DFT results

We ran the Boltzmann equation for a metal (on r²SCAN's electron-phonon coupling, with PBEsol's spin-orbit correction) on WRhPd (Imm2, orthorhombic) (spin-orbit: if heavy) and found that its phonon-limited resistivity at 300 K in r2SCAN, with any correction for spin-orbit coupling is 13.17 μΩ cm, its phonon-limited resistivity at 300 K along the best direction in r2SCAN, with any correction for spin-orbit coupling is 8.65 μΩ cm, its ratio of the highest to the lowest resistivity by direction in r2SCAN, with any correction for spin-orbit coupling is 2.98, its mean free path of electrons at 300 K in r2SCAN, with any correction for spin-orbit coupling is 7.5 nm, its Drude lifetime of the electrons at 300 K in r2SCAN, with any correction for spin-orbit coupling is 9.6 fs and its resistivity at 300 K of a square wire 8 nm wide is 13.4 μΩ cm.